{"compound": "VTi2O4", "space_group": "No. 43", "method": "r2SCANh", "maximum local moment m_max [μ_B]": 1.96, "magnetic polarization J [T]": 0.16, "FM stabilisation energy against the most favourable competing order [meV per magnetic atom]": 3}
{"compound": "Sr4GeTeSe4", "space_group": "No. 87", "method": "PET-OMat-S (machine-learned potential)", "polycrystalline shear modulus in the Voigt-Reuss-Hill approximation [GPa]": 24.99, "Young's modulus (Voigt–Reuss–Hill average) [GPa]": 62.23, "second-order elastic constant C11 [GPa]": 82.75, "second-order elastic constant C12 [GPa]": 22.64, "second-order elastic constant C13 [GPa]": 14.69, "second-order elastic constant C33 [GPa]": 97.02}
{"compound": "VNa2RbCl6", "space_group": "No. 146", "method": "r2SCAN+U+rVV10", "μ_V [μ_B]": 1.77}
{"compound": "SnGe2SiO8", "space_group": "P-4", "method": "hybrid DFT (HSE06)", "calculated energy band gap [eV]": 5.28}
{"compound": "IrSe2", "space_group": "P-1", "method": "r2SCAN+rVV10 shifted to the HSE06 gap", "photon energy at which the direct absorption coefficient reaches 10 μm⁻¹ [eV]": 1.68, "direct contribution to the absorption coefficient at 589 nm [per μm]": 21}
{"compound": "Pd12TiMg3", "space_group": "No. 123", "method": "DFT (r2SCAN)", "density of electronic states at εF [per eV per atom]": 0.91}
{"compound": "ordered Mg0.5Zn0.5Se", "space_group": "No. 160", "method": "DD-r2SCANH", "calculated energy band gap [eV]": 3.26}
{"compound": "Im-3m K(110) on P63mc AlN(11-20)", "method": "r2SCAN+rVV10 with HSE06 band edges", "remark": "this method failed a lab check: a barrier's change between two metals on one substrate", "Schottky barrier height for electrons [eV]": 1.74, "Schottky barrier height for holes [eV]": 3.91}
{"compound": "NaTlSe2O8", "space_group": "No. 12", "method": "DFT (r2SCAN)", "energy above the convex hull [meV atom⁻¹]": 0.0, "cohesive energy (E_coh) [eV/atom]": 3.51, "density [g/cm3]": 4.83, "ΔEf with SOC [eV/atom]": -0.922}
{"compound": "InLaTeO6", "space_group": "No. 163", "method": "r2SCAN shifted to the HSE06 gap", "refractive index at 589 nm (E ⊥ c)": 1.91, "refractive index nc at 589 nm": 1.88}
{"compound": "SrBiGaO4", "space_group": "Cmcm", "system": "electrons", "method": "HSE06 + SOC", "peak τ-scaled power factor σS²/τ at 300 K [×10¹⁰ W/(m K² s)]": 3.5, "peak τ-scaled power factor σS²/τ at 600 K [×10¹⁰ W/(m K² s)]": 9.8, "peak τ-scaled power factor σS²/τ at 900 K [×10¹⁰ W/(m K² s)]": 19}
{"compound": "(10-11)-oriented Nb6LuCl18 surface", "space_group": "No. 148", "system": "Cl termination above Lu", "method": "r2SCAN+rVV10", "WF [eV]": 5.54}
{"compound": "Cr4GaNiS8", "space_group": "No. 216", "method": "r2SCAN and PBEsol+U", "frequency of the most intense IR-active phonon [cm⁻¹]": 329, "IR intensity of the most intense mode [km/mol]": 1521, "total infrared intensity [km/mol]": 3163, "wavenumber of the highest-lying longitudinal polar phonon [cm⁻¹]": 397}
{"compound": "Y2Ir4CoSi3", "space_group": "P-4m2", "system": "Ni substituting for Ir (site 1 of 3), 1 in 16", "method": "PBEsol+DMFT", "long-time d-shell moment in the paramagnet (maximum over sites) [μ_B]": 0.708, "maximum equal-time d-shell moment [μ_B]": 1.610}
{"compound": "ZrSn2S3Se3", "space_group": "No. 156", "system": "at a pressure of 2 GPa", "method": "rVV10", "lowest q = 0 optical phonon frequency ν_opt (minus sign if imaginary) [cm⁻¹]": 25.23}
{"compound": "orthorhombic SrGd2O4 (001)/orthorhombic ScAlN2 (110) [wurtzite (10-10)] heterointerface, lattice match 2", "method": "r2SCAN+rVV10 with HSE06 band edges", "remark": "4f levels left out", "valence band offset Ev(SrGd2O4) − Ev(ScAlN2) [eV]": -0.823, "conduction band offset Ec(SrGd2O4) − Ec(ScAlN2) [eV]": 0.0549}